r²SCAN predicts that CsGeON (Pca21) has an E above hull of 0.0 meV/atom, a cohesive energy Ec of 4.14 eV per atom and a mass per unit volume of 5.27 g/cm³.

r²SCAN predicts that Li3LaY2Se6 (C2/m) has an E above hull of 16 meV/atom, a cohesive energy Ec of 4.63 eV per atom and a mass per unit volume of 4.64 g/cm³.

r²SCAN predicts that Cs2UO4 (I4/mmm) has an E above hull of 0.0 meV/atom, a cohesive energy Ec of 5.44 eV per atom, a mass per unit volume of 6.49 g/cm³ and an E_form (SOC) of -2.869 eV per atom. Experimentally, it has a density of 6.59 g/cm³ (ceramic, 298 K, theoretical density from X-ray lattice parameters, spark plasma sintered sample, powder XRD) and a formation enthalpy of -1926.3 kJ/mol (298 K).

r2SCAN+U predicts that Li4AlCr3O8 (P-1) has an E above hull of 2 meV/atom and a mass per unit volume of 4.11 g/cm³.

r²SCAN predicts that BaSbF7 (P-1) has an E above hull of 0.0 meV/atom, a cohesive energy Ec of 4.33 eV per atom, a mass per unit volume of 4.88 g/cm³ and an E_form (SOC) of -3.132 eV per atom.

r²SCAN gives Na2CmF6 (P-3) an E above hull of 0.0 meV/atom, a cohesive energy Ec of 4.54 eV per atom, a mass per unit volume of 6.08 g/cm³, a net magnetisation of 6 μB per formula unit and an E_form (SOC) of -3.330 eV per atom.

r²SCAN predicts that TiO2 (Pbcn) has an E above hull of 16 meV/atom, a cohesive energy Ec of 6.77 eV per atom and a mass per unit volume of 4.28 g/cm³. When TiO2 (phase not stated) is measured, the cohesive energy is 6.59 eV per atom (atomization enthalpy at 298 K, from measured heats, thermochemical cycle). When TiO2 (rutile, P42/mnm) is measured, the density is 4.25 g/cm³ (from X-ray cell).

r²SCAN predicts that LaGdS3 (Pnma) has an E above hull of 0.0 meV/atom, a cohesive energy Ec of 5.81 eV per atom and a mass per unit volume of 5.48 g/cm³.